Calculated properties

Mo (110) coating on Nb<sub>2</sub>O<sub>5</sub> (110) by r²SCAN+rVV10 -> interface distance d<sub>int</sub> 1.38 Å
BiMg<sub>2</sub>N<sub>4</sub>Sb [Pmn2<sub>1</sub>] by PBEsol (remark: doubtful) -> m<sub>h</sub>* (harmonic average over directions) 0.889 m_0
RuGa3 [P42/mnm], at 600 K by r2SCAN -> single-grain lattice thermal conductivity κ<sub>l</sub> (a axis, 100 nm grain) 2.2 W/m-K, phonon thermal conductivity in the b direction inside one 100 nm grain 2.2 W/m-K, lattice thermal conductivity along the c axis within a single 100 nm grain 2.0 W/m-K
Cs<sub>2</sub>O<sub>4</sub>U [I4/mmm], for T = 600 K by r2SCAN -> phonon frequency below which 50% of the heat is carried for a grain size of 100 nm 75 cm^-1, phonon frequency below which 90% of the heat is carried for a grain size of 100 nm 488 cm^-1
Th(C<sub>2</sub>O<sub>4</sub>)<sub>2</sub>·4H<sub>2</sub>O [C2/c] by r²SCAN+rVV10 -> carbon 2p occupation number per atom 1.9, centre of gravity of the occupied C 2p states with respect to the top of the valence band -6.27 eV, oxygen 2p occupation number per atom 4.7, centre of gravity of the occupied O 2p states with respect to the top of the valence band -3.22 eV
Ga<sub>2</sub>NP [Pmc2<sub>1</sub>] by DD-r²SCANH -> calculated band-gap energy 1.19 eV
crystalline W3AlN4 on amorphous HfO2 with 4.5 O/nm² between them by r2SCAN (remark: a learned potential made the glass) -> work function of the metal surface exposed by separating the interface 5.561 eV
LiNi2TeO6 [R3] by r²SCAN+U -> hull distance 31 meV/atom, mass per unit volume 5.64 g/cm3, ΔH<sub>f</sub> (incl. SOC) -1.343 eV per atom